First-principles data

Crystal & Symmetry & System & Functional & Remark & Result & observed \\
\hline
iron palladium antimonide Fe$_{31}$Pd$_{32}$Sb & I4/mmm, no. 139 & - & r²SCAN & - & density 9.86 g/cm³; energy above competing phases 19 meV/atom; cohesive energy 4.47 eV/atom; states at Fermi level 0.56 per eV per atom & - \\
amorphous As34Ge15Te51 & - & - & a learned potential & - & density 5.180 g/cm³; number density 30.752 atoms/nm³; mean coordination 2.716 & - \\
dysprosium aluminum oxide Dy$_5$Al$_3$O$_{12}$ & Ia$\bar{3}$d, no. 230 & - & r²SCAN & - & density 7.24 g/cm³; energy above competing phases 52 meV/atom & - \\
Mn2SiO4 & Pnma & - & r2SCAN+U & - & density 4.12 g/cm³; energy above competing phases -30 meV/atom & density 4.129 g/cm³ (olivine, single crystal, 298 K) \\
Ba-Pd-Sn compound BaPd$_4$Sn$_{12}$ & Im$\bar{3}$, no. 204 & - & r²SCAN & - & density 7.67 g/cm³; energy above competing phases 30 meV/atom; cohesive energy 3.73 eV/atom; states at Fermi level 0.42 per eV per atom & - \\
calcium lead fluoride CaPbF$_4$ & P4/mmm, no. 123 & - & r²SCAN & - & density 5.84 g/cm³; energy above competing phases 21 meV/atom; cohesive energy 4.78 eV/atom & - \\
titanium molybdenum nitride Ti$_4$MoN$_5$ & I4/mmm, no. 139 & - & r²SCAN & - & density 6.17 g/cm³; energy above competing phases 72 meV/atom; cohesive energy 6.42 eV/atom; states at Fermi level 0.41 per eV per atom & - \\
amorphous As24Si11.5Se64.5 & - & - & a learned potential & - & density 3.811 g/cm³; number density 31.81 atoms/nm³; mean coordination 2.473 & - \\
monoclinic Y$_2$MoO$_6$ & - & non-spin-polarized & r²SCAN & - & density 5.35 g/cm³; cohesive energy 6.64 eV/atom & - \\
zinc aluminum tantalum sulfide ZnAl$_2$TaS$_6$ & Cm, no. 8 & - & r2SCAN+rVV10 & - & density 4.45 g/cm³; energy above competing phases 25 meV/atom; cohesive energy 4.79 eV/atom; states at Fermi level 0.05 per eV per atom & - \\
a-As–Sb–Se–S (49 at.% As, 16 at.% Sb, 13 at.% Se and 22 at.% S) & - & - & r2SCAN+rVV10 & a learned potential made the glass & density 4.485 g/cm³; Young's modulus 21.357 GPa; mean coordination 2.710; mean bond length 2.492 Å; formation energy -0.012 eV/atom & - \\
SrCuZrS3 & Cmcm & - & r²SCAN & - & density 4.64 g/cm³ & - \\